Computed values

We ran PBE on Os$_3$Rh (No. 221) and found that its cell volume V (Z = 1) is 56.84 Å³.
We ran r²SCAN+U on Pt$_2$VO$_6$ (No. 136) and found that its cell volume V is 189.2 Å³ and its number of formula units Z is 2.
We ran r2SCAN on CoCuBe4 (F-43m) and found that its cell volume V is 205.9 Å³ and its number of formula units Z is 4.
We ran r²SCAN0 on Na$_5$Zr$_2$F$_{13}$ (No. 12) and found that its cell volume V is 521.6 Å³, its number of atoms in the cell is 40 and its volume per atom is 13.04 Å³.
We ran r²SCAN+D3(BJ)+SOC on TiSn$_2$ (No. 140) and found that its cell volume V (12 atoms) is 266.3 Å³ and its volume per atom is 22.19 Å³.
We ran r2SCAN on Co$_3$Sn$_4$ (No. 12) and found that its cell volume V is 251.3 Å³, its number of formula units Z is 2 and its volume per atom is 17.95 Å³.
When TiZrNb2Si2 (I4mm) is calculated with r²SCAN+SOC, the cell volume V is 207.8 Å³ and the number of formula units Z is 2.
When Zr$_8$N$_5$ (No. 115) is calculated with PET-OMat-S (machine-learned potential), the cell volume V (13 atoms) is 195.2 Å³.
We ran BEEF-vdW on Ga$_3$AsN$_2$ (No. 119) and found that its cell volume V is 184.2 Å³ and its number of atoms in the cell is 12.
We ran LDA on Ge$_3$Si$_2$ (No. 8) and found that its cell volume V is 423.9 Å³, its number of formula units Z is 4 and its volume per atom is 21.19 Å³.
We ran GFN1-xTB (tight binding) on In2Al3P5 (R3m) and found that its cell volume V (hexagonal axes) is 702.8 Å³ and its number of formula units Z is 3.
We ran PBEsol on MnO$_2$ (No. 58) and found that its cell volume V is 54.04 Å³ and its number of formula units Z is 2.
We ran r2SCAN on YPdGa (No. 62) and found that its cell volume V (12 atoms) is 235.2 Å³.
When Y$_3$Ni$_2$PdIn$_3$ (No. 189) is calculated with r2SCAN, the cell volume V is 186.3 Å³ and the number of atoms in the cell is 9.
We ran revTPSS on Cr$_2$N (No. 194) and found that its cell volume V is 54.79 Å³ and its number of atoms in the cell is 6.
When TiVSb (Pnma) is calculated with r2SCAN, the cell volume V is 215.0 Å³ and the number of formula units Z is 4.
We ran MACE-MPA-0 (machine-learned potential) on Cd4Bi2O (I4/mmm) and found that its cell volume V (Z = 2) is 338.2 Å³ and its volume per atom is 24.16 Å³.
We ran PET-OMat-S (machine-learned potential) on AuAgIn$_2$Sn$_6$ (No. 5) and found that its cell volume V (20 atoms) is 525.9 Å³.
We ran SevenNet-0 (machine-learned potential) on yavapaiite-type BaGeP2O8 (C2/m) and found that its cell volume V is 327.7 Å³, its number of atoms in the cell is 24 and its volume per atom is 13.65 Å³.
We ran r2SCAN on AlTiTaO$_6$ (No. 8) and found that its cell volume V (Z = 2) is 197.6 Å³.
We ran r2SCAN on CuGe (No. 198) and found that its cell volume V is 118.0 Å³ and its number of atoms in the cell is 8.
We ran r2SCAN on SrAuSi3 (I4mm) and found that its cell volume V (Z = 2) is 194.0 Å³.
We ran r2SCAN on Sc$_2$HfGa$_9$ (No. 123) and found that its cell volume V is 202.4 Å³ and its number of atoms in the cell is 12.
We ran PBE+D3 on SnSi$_2$S$_6$ (No. 5) and found that its cell volume V (18 atoms) is 425.1 Å³.